First-principles data

Crystal & Symmetry & Case & Theory & Remark & Result \\
\hline
Nd2O2Se & P-3m1, no. 164 & - & r2SCAN meta-GGA & - & one-dimensional rms displacement of Nd atoms at 0 K 0.031 Å; one-dimensional rms displacement of O atoms at 0 K 0.056 Å; one-dimensional rms displacement of Se atoms at 0 K 0.040 Å \\
Nb3GaC2 & P6_3/mmc, no. 194 & - & SOGGA11 & - & volume per atom 13 Å³ per atom \\
HfTiNbRh & P4mm, no. 99 & - & r2SCAN meta-GGA & - & 5d orbital population per Hf atom (occupied states) 3.0; occupied Hf 5d band center relative to the Fermi level -2.22 eV; 3d orbital population per Ti atom (occupied states) 2.8; occupied Ti 3d band center relative to the Fermi level -1.71 eV; 4d orbital population per Nb atom (occupied states) 4.4; occupied Nb 4d band center relative to the Fermi level -1.61 eV \\
α-quartz GeO2 & - & (Hf_Ge + V_Ge) complex & PBE0 & the host may rearrange around Hf_Ge–v_Ge(+1) & ε(1+/0) − Ev 0.79 eV \\
Mg5Pt4Au & P4/mmm, no. 123 & - & r2SCAN meta-GGA & - & volume per atom 16 Å³ per atom \\
KGeTaS5 & P-1, no. 2 & - & HSE06 hybrid DFT & - & calculated E_gap 1.7 eV \\
Ni6GeS2 & I4mm, no. 107 & - & r2SCAN meta-GGA & - & N(EF) 0.49 per eV per atom \\
Ge0.47Se0.38Sb0.15 glass & - & - & r2SCAN with HSE06's shift & a learned potential made the glass & refractive index n at λ = 1550 nm 4.085 \\
ordered In0.25Al0.75Sb & Amm2, no. 38 & - & HSE06 hybrid DFT & - & calculated E_gap 1.5 eV \\
ordered LiBaSb0.5As0.5 & P-6m2, no. 187 & K_Ba center, in the growth that favours it most & r2SCAN+rVV10 with HSE06 band edges & - & defect formation energy E^f for a mid-gap Fermi level -0.01 eV \\
Ti6GaN & R-3, no. 148 & - & r2SCAN meta-GGA & - & average Bader volume of Ti 14.4 Å³; average Bader volume of Ga 23.1 Å³; average Bader volume of N 11.8 Å³ \\
ordered BeSn0.5Ge0.5P2 & I-4, no. 82 & - & r2SCAN meta-GGA & - & Pugh's ductility index (B/G) 1.37; longitudinal acoustic velocity 6.71 km/s; transverse sound velocity 4.08 km/s; mean sound speed 4.51 km/s; Debye temperature θD 506 K; minimum phonon thermal conductivity 1.2 W m-1 K-1 \\